CHGNet 0.3.0 (machine-learned potential) gives Hf2NiCu in Amm2, no. 38 (remark: doubtful: it relaxed to a cell whose proportions differ from the given one's by over 8%) a unit cell volume (8 atoms) of 132.8 Å³. rigid-ion Morse (force field) gives Ba2TiO4 in I4/mmm, no. 139 a unit cell volume (Z = 2) of 214.3 Å³ and a volume per atom of 15.31 Å³. DFT (PBEsol) predicts that zincblende MgS has a unit cell volume (Z = 4) of 180.4 Å³. r2SCAN meta-GGA predicts that rock-salt NbC has a volume of the conventional unit cell (Z = 4) of 90.00 Å³. DFT (PBEsol) predicts that HfPbGe2O8 in Cmm2 has a unit-cell volume of 270.7 Å³, a number of atoms in the cell of 24 and a volume per atom of 11.28 Å³. DFT (PBE) predicts that ordered Sn0.125Si0.375Ge0.5 in P3m1, no. 156 has a unit cell volume of 190.3 Å³ and a number of atoms in the cell of 8. PET-OMat-S (machine-learned potential) gives AlB2-type CrB2 a unit-cell volume (Z = 1) of 22.67 Å³. r2SCAN+D3(BJ) predicts that Hf2ZrTiSe8 in P-3m1 has a volume of the conventional unit cell of 292.9 Å³, a number of atoms in the cell of 12 and a volume per atom of 24.41 Å³. optB88-vdW predicts that MoSTe in R3m has a cell volume V (hexagonal axes) of 197.9 Å³, a number of formula units Z of 3 and a volume per atom of 21.99 Å³. r2SCAN meta-GGA gives CsRbNa2S2 in P4mm, no. 99 a unit cell volume of 174.8 Å³ and a number of formula units Z of 1. MACE-MPA-0 (machine-learned potential) gives MgZn3O4 in Pm a unit cell volume of 98.69 Å³, a number of formula units Z of 1 and a volume per atom of 12.34 Å³. DFT (PBEsol) gives PbHgSe2 in P4/mmm, no. 123 a cell volume V (Z = 2) of 202.4 Å³. r2SCAN meta-GGA gives Ca10(CO3)(PO4)6 in P1, no. 1 a unit cell volume of 542.5 Å³, a number of formula units Z of 1 and a volume per atom of 12.33 Å³. r2SCAN meta-GGA predicts that BaPdPtIn5 in Imm2, no. 44 has a unit cell volume of 391.4 Å³ and a number of formula units Z of 2. SOGGA11 predicts that LaYTa2O8 in C2, no. 5 has a unit cell volume (24 atoms) of 322.9 Å³. DFT (PBEsol) predicts that Nb6C5As in P-31m, no. 162 has a cell volume V (Z = 1) of 144.2 Å³.